Pd4Nb (I4/m, No. 87) was studied in LDA, where its cell volume (10 atoms) equals 145.5 Å³.
Hf2ZrS4Te2 (P3m1) was studied in r²SCAN+D3(BJ), where its volume of the unit cell equals 224.9 Å³, its number of atoms in the cell equals 9 and its volume per atom equals 24.99 Å³.
Within PBE, ordered W0.5Mo0.5O3 (P4/n, No. 85) is found to have a unit cell volume of 228.1 Å³, a number of atoms in the cell of 16 and a volume per atom of 14.26 Å³.
Rh2MnAl (P4/mmm) was studied in r2SCAN, where its unit cell volume (Z = 1) equals 54.48 Å³.
Within r2SCAN, Pd(BF4)F (P4/n) is found to have a unit cell volume (Z = 2) of 175.0 Å³ and a volume per atom of 12.50 Å³.
Within HISS+SOC, Sn4SrS5 (Immm, No. 71) is found to have a unit cell volume (Z = 2) of 502.6 Å³ and a volume per atom of 25.13 Å³.
Within r2SCAN, CrLaTeO6 (P312, No. 149) is found to have a unit cell volume of 120.6 Å³ and a number of atoms in the cell of 9.
BaKTe4 (I422, No. 97) was studied in r2SCAN, where its volume of the conventional unit cell (12 atoms) equals 467.4 Å³ and its volume per atom equals 38.95 Å³.
Within HSE06, defect chalcopyrite mercury indium selenide is found to have a volume of the unit cell of 415.0 Å³ and a number of formula units Z of 2.
Within PBE+U, CrCdLiF6 (P-31c, No. 163) is found to have a cell volume V of 227.0 Å³, a number of formula units Z of 2 and a volume per atom of 12.61 Å³.
Within PBE, SnKCsCl6 (F-43m, No. 216) is found to have a volume of the unit cell of 1149 Å³ and a number of formula units Z of 4.
LaFe9Si4 (I4/mcm) was studied in r2SCAN, where its unit-cell volume (Z = 4) equals 757.1 Å³.
Within LDA, ZnAl2Se4 (I-42m) is found to have a volume of the conventional unit cell of 318.6 Å³, a number of atoms in the cell of 14 and a volume per atom of 22.75 Å³.
Within r2SCAN, Bi2BaO5 (Cmcm, No. 63) is found to have a unit cell volume (32 atoms) of 565.8 Å³.
Within r2SCAN, FePt3H (Pm-3m) is found to have a cell volume (5 atoms) of 62.15 Å³ and a volume per atom of 12.43 Å³.
Within PET-OMat-S (machine-learned potential), Pt2NbMg (P4/mmm, No. 123) is found to have a unit cell volume of 64.68 Å³, a number of formula units Z of 1 and a volume per atom of 16.17 Å³.
Within SOGGA, AgCu2LiCl4 (I-4, No. 82) is found to have a unit cell volume (16 atoms) of 324.2 Å³.
Within r2SCAN, CoHgC4N4Se4 (I-4, No. 82) (remark: doubtful: it relaxed to a cell whose proportions differ from the given one's by over 8%) is found to have a unit cell volume (Z = 2) of 619.0 Å³.
Within r2SCAN, MgCs2F4 (Pnma, No. 62) is found to have a volume of the unit cell (Z = 4) of 611.0 Å³.
Within PET-MAD-S 1.6 (machine-learned potential), Cd5S2SeTe2 (R3m) is found to have a conventional cell volume (hexagonal axes) of 893.4 Å³, a number of formula units Z of 3 and a volume per atom of 29.78 Å³.
Within LDA, PbS2 (lead disulfide) (Fd-3m, No. 227) is found to have a unit cell volume (48 atoms) of 1156 Å³.
ScPtF6 (P-1) was studied in r²SCAN+SOC, where its unit cell volume (8 atoms) equals 111.6 Å³.
Within r2SCAN, GeO2 (germanium(IV) oxide) (I4_1/amd, No. 141) is found to have a unit cell volume of 124.6 Å³ and a number of formula units Z of 4.
SrLi4N2 (I4_1/amd, No. 141) was studied in PBEsol, where its unit cell volume equals 381.7 Å³ and its number of atoms in the cell equals 28.
Within r2SCAN, Ge4Si5C5 (Cm, No. 8) is found to have a volume of the conventional unit cell of 383.2 Å³ and a number of atoms in the cell of 28.
rock-salt BaS (Fm-3m) was studied in r2SCAN, where its volume of the conventional unit cell equals 264.8 Å³, its number of atoms in the cell equals 8 and its volume per atom equals 33.10 Å³.
Within r2SCAN, PtTa (P4/mmm, No. 123) is found to have a conventional cell volume (Z = 1) of 32.23 Å³.
VHf2LiF11 (C2/m, No. 12) was studied in r²SCAN+U, where its volume of the conventional unit cell equals 408.9 Å³ and its number of atoms in the cell equals 30.
Al2GaNP2 (Imm2, No. 44) was studied in HSE06, where its conventional cell volume (Z = 2) equals 200.9 Å³.
PbDy3B (Pm-3m, No. 221) was studied in PBEsol, where its unit cell volume (Z = 1) equals 122.3 Å³.
Mn2Ba2As2O (P6_3/mmc, No. 194) was studied in PET-OMat-S (machine-learned potential) (remark: not the ground state), where its unit cell volume (Z = 2) equals 359.0 Å³.
Within r2SCAN, ThCo2KN2 (P4_2/mcm, No. 132) is found to have a conventional cell volume of 202.9 Å³ and a number of atoms in the cell of 12.